Calculated properties

crystal, symmetry, method, result
Li3CuFe3O8, R-3m, r2SCAN+U, ΔE_hull 84 meV/atom; DOS(E_F) 0.19 per eV per atom; bare electronic specific heat coefficient γ 6.6 mJ/(mol K²); density ρ 4.38 g/cc
TaCoAl2, "P4/mmm, No. 123", r2SCAN, ΔE_hull 42 meV/atom; cohesive energy of the solid 5.39 eV atom⁻¹; DOS(E_F) 0.45 per eV per atom; bare electronic specific heat coefficient γ 4.20 mJ/(mol K²); density ρ 8.78 g/cc; formation enthalpy with spin-orbit coupling -0.418 eV atom⁻¹
Nb4V3Rh, "P4/mmm, No. 123", r2SCAN, ΔE_hull 58 meV/atom; cohesive energy of the solid 5.79 eV atom⁻¹; DOS(E_F) 0.88 per eV per atom; bare electronic specific heat coefficient γ 16.64 mJ/(mol K²); density ρ 8.30 g/cc
Sc2TiTaN4, P2/m, r2SCAN, ΔE_hull 60 meV/atom; cohesive energy of the solid 6.89 eV atom⁻¹; DOS(E_F) 0.34 per eV per atom; bare electronic specific heat coefficient γ 6.48 mJ/(mol K²); density ρ 7.35 g/cc; formation enthalpy with spin-orbit coupling -1.905 eV atom⁻¹
TiV5Pd2, "P-4m2, No. 115", r2SCAN, ΔE_hull 59 meV/atom; cohesive energy of the solid 4.72 eV atom⁻¹; DOS(E_F) 0.97 per eV per atom; bare electronic specific heat coefficient γ 18.24 mJ/(mol K²); density ρ 7.55 g/cc
ZrTiRh, "P4/nmm, No. 129", r2SCAN, ΔE_hull 75 meV/atom; cohesive energy of the solid 5.86 eV atom⁻¹; DOS(E_F) 0.60 per eV per atom; bare electronic specific heat coefficient γ 4.23 mJ/(mol K²); density ρ 7.77 g/cc
MnCr2Te6, "C2/m, No. 12", r2SCAN+rVV10, ΔE_hull 7 meV/atom; cohesive energy of the solid 3.28 eV atom⁻¹; DOS(E_F) 0.34 per eV per atom; bare electronic specific heat coefficient γ 7.11 mJ/(mol K²); density ρ 6.51 g/cc; formation enthalpy with spin-orbit coupling -0.395 eV atom⁻¹
La11Ni4Zn9, "Cmmm, No. 65", r2SCAN, ΔE_hull 0.0 meV/atom; cohesive energy of the solid 3.46 eV atom⁻¹; DOS(E_F) 0.73 per eV per atom; bare electronic specific heat coefficient γ 41.3 mJ/(mol K²); density ρ 6.78 g/cc
Ba6RhIn2, "P21/c, No. 14", r2SCAN, ΔE_hull 18 meV/atom; cohesive energy of the solid 2.85 eV atom⁻¹; DOS(E_F) 0.46 per eV per atom; bare electronic specific heat coefficient γ 9.63 mJ/(mol K²); density ρ 4.58 g/cc
Sr2NiIrGe2, Ibam, r2SCAN+rVV10, ΔE_hull 32 meV/atom; cohesive energy of the solid 4.66 eV atom⁻¹; DOS(E_F) 0.44 per eV per atom; bare electronic specific heat coefficient γ 6.30 mJ/(mol K²); density ρ 6.54 g/cc; formation enthalpy with spin-orbit coupling -0.570 eV atom⁻¹
LaIrPdSi2, "I-4m2, No. 119", r2SCAN, ΔE_hull 72 meV/atom; cohesive energy of the solid 5.87 eV atom⁻¹; DOS(E_F) 0.71 per eV per atom; bare electronic specific heat coefficient γ 8.35 mJ/(mol K²); density ρ 9.16 g/cc; formation enthalpy with spin-orbit coupling -0.969 eV atom⁻¹
ScAgInSn, "Pmmm, No. 47", r2SCAN, ΔE_hull 17 meV/atom; cohesive energy of the solid 3.51 eV atom⁻¹; DOS(E_F) 0.32 per eV per atom; bare electronic specific heat coefficient γ 3.04 mJ/(mol K²); density ρ 7.57 g/cc; formation enthalpy with spin-orbit coupling -0.375 eV atom⁻¹